Computed values

- Ca2YGaTe5(0 1 0) slab in Cmc21, no. 36, top layer Te, then Te: r2SCAN+rVV10 out-of-plane displacement of outer tellurium atoms (positive away from the slab centre) -0.17 Å
- ScSiNO2 in Imma, no. 74: DFT (PBEsol) conduction-band effective mass 0.85 m_e
- Ba4As2O in I4mm, no. 107: r2SCAN+rVV10 bulk-to-shear modulus ratio 2.05, compressional wave velocity 3.65 km/s, shear wave velocity 1.98 km/s, average sound velocity 2.21 km/s, Θ_D 206 K, κ_ph,min 0.42 W/(m·K)
- PaOs in Cmcm, (010) surface: r2SCAN meta-GGA vacuum work function 3.3 eV